Simulation summary

| Compound | Space group | Case | Method | Remark | Result |
|---|---|---|---|---|---|
| Ti₂ZnN | R-3m | - | DFT-r2SCAN | - | enthalpy of formation -1.14 eV per atom |
| C2/m CuAl(11-2) on P42/nmc HfO2(100) | - | - | r2SCAN+rVV10 with HSE06 band edges | this method failed a lab check: a barrier's change between two metals on one substrate | n-type barrier height 1.74 eV; p-type barrier height 4.57 eV |
| Ruddlesden-Popper dibarium stannate | - | Oᵢ center | r2SCAN with HSE06 band edges | further charges may be stable | free-to-bound emission linewidth at 300 K (hole capture in charge state -2) 0.55 eV |
| Ba₂TcO₄ | I4/mmm | - | DFT-r2SCAN | - | Tc–O nearest-neighbor distance 2.01 angstrom; Ba–O nearest-neighbor distance 2.70 angstrom |
| Ti₄SiB | P4/mcc | - | DFT-r2SCAN | - | EFG Vzz (B) 1.34 ×10²¹ V/m²; electric field gradient asymmetry η at the boron nucleus 0.00; size of the B NMR quadrupolar coupling CQ 1.32 MHz; highest B NQR frequency 0.658 MHz |
| monoclinic gallium sesquioxide | - | (N(O)–Be(Ga)) defect complex | DFT-HSE06 | - | binding energy of the complex (> 0 is attractive) for Be(Ga)¹⁻ + N(O)⁰ -> (Be(Ga)-N(O))¹⁻ -0.10 eV; binding energy of the complex (> 0 is attractive) for Be(Ga)¹⁻ + N(O)¹⁻ -> (Be(Ga)-N(O))²⁻ -0.95 eV |
| Ca₅B₃N₆ | Im-3m | - | DFT-r2SCAN | - | C11 195 GPa; C12 45.8 GPa; C44 31.4 GPa |
| BaCuMgTe₃ | Cmcm | - | r2SCAN+rVV10 | - | Te 5p PDOS per atom integrated over occupied states 5.1; occupied Te 5p band centre relative to EF -2.12 eV |
| CuZr5S10 | P1 | - | DFT-r2SCAN | - | C24 8.2 GPa; C25 -2.3 GPa; C26 -3.0 GPa; C34 31.9 GPa; C35 5.2 GPa; C36 -0.7 GPa |
| Au₃TaSe₄ | Imm2 | - | PET-OMat-S (machine-learned potential) | doubtful: it relaxed to a cell whose proportions differ from the given one's by over 8% | highest Γ-point phonon frequency of the simulation cell 284.3 cm^-1; total energy with respect to the P-43m-ordered phase 92.72 meV atom⁻¹ |
| SrPd₂As₂ | I4/mmm | - | DFT-r2SCAN | - | color coordinate L* 72; CIELAB a* (+ red, − green) 1; CIELAB b* 3; chroma C* 3 |
| Ca₈MgRh₂ | C2/m | - | DFT-r2SCAN | - | Ca–Rh nearest-neighbor distance 2.97 angstrom; Ca–Mg nearest-neighbor distance 3.44 angstrom |
| kieserite-type ZnSeO₄·H₂O | - | (010) face, half a layer of Zn termination above 2 O | DFT-r2SCAN | - | surface energy γ 0.53 J/m² |
| Ba₂PuO₅ | C2/c | - | DFT-r2SCAN | - | net magnetic moment μ 0.00 μB/atom |
| SrEr₂O₄ | Pnma | T = 300 K | DFT-r2SCAN | - | cubic anharmonicity of the forces at classical thermal amplitudes as a percentage of the harmonic term 15; percentage contribution of four-phonon processes to the scattering of heat-carrying phonons 7; percentage contribution of tunneling to thermal conductivity 7 |
| Li₂YAlO₄ | I-42m | - | DFT-PBEsol | without LO-TO splitting | top zone-centre optical mode 705 cm^-1 |
| Ti₆CoPd₅ | C2/m | - | DFT-r2SCAN | - | DOS(EF) 0.89 per eV per atom |
| Ba₂CdSe₃ | Pnma | - | MACE-MPA-0 (machine-learned potential) | - | enthalpy of formation -1.59 eV per atom |
| Zr₂Fe | Pnma | - | DFT-r2SCAN | - | DOS(EF) 0.87 per eV per atom |
| NbSeI3 | C2/c | Cl substituting for Se, 1 in 8 | r2SCAN+D3(BJ) | - | unit-cell edge length a 7.169 angstrom; lattice constant b 13.98 angstrom; length of lattice vector c 13.76 angstrom; average distance from the impurity site to the 3 nearest atoms 2.621 angstrom; change in cell volume per atom 0.013 % |
| Ga₂Al₂As₃Sb | P3m1 | - | GFN1-xTB (tight binding) | - | Hill shear modulus 25.37 GPa; aggregate Young's modulus Y (VRH) 66.70 GPa; elastic stiffness constant C11 95.70 GPa; elastic stiffness constant C12 46.45 GPa; elastic stiffness constant C13 33.39 GPa; elastic stiffness constant C33 122.8 GPa |
| Zr₂S | Pnnm | - | DFT-r2SCAN | - | F_vib(50 K) 37 meV atom⁻¹; F_vib(100 K) 35 meV atom⁻¹; F_vib(200 K) 21 meV atom⁻¹; F_vib(298 K) -4 meV atom⁻¹; F_vib(600 K) -122 meV atom⁻¹; F_vib(1000 K) -337 meV atom⁻¹ |
| orthorhombic NiGe | Pnma | - | DFT-PBEsol | - | bulk modulus K 156 GPa |
| Hg₂As₃Br | C2/c | T = 300 K | r2SCAN+rVV10 | - | κ-weighted median phonon group velocity for transport along the most conductive direction 1.0 km s⁻¹; median relaxation time of heat-carrying phonons along the highest-κ direction 7.5 ps |